Simulation summary

H interstitial at the interface between Ge and the Si(110) substrate, 1.59×10¹⁴ atoms/cm² by r2SCAN meta-GGA => interstitial site energy in the bulk-like region of Si, referenced to the main interfacial site -0.05 eV, interfacial interstitial energy relative to the main interface site 0.00 eV, interstitial site energy in the bulk-like region of Ge, referenced to the main interfacial site 0.03 eV
B_Si at the graded SiO2/Si(111) interface, 1.95×10¹⁴ atoms/cm² by HSE06 hybrid DFT (remark: a nearly equal site gives another shift; energies inside the insulator are largely the cost of charging the slab; an idealized interface; this method failed its lab check) => substitutional impurity energy in the bulk of the silicon, referenced to the principal interfacial site 0.11 eV, dopant energy on the Si lattice site in the third Si atomic layer from the interface, relative to the primary interface site 0.00 eV, ΔE (substituting for Si in Si atomic layer 2, relative to the main interface site) 0.10 eV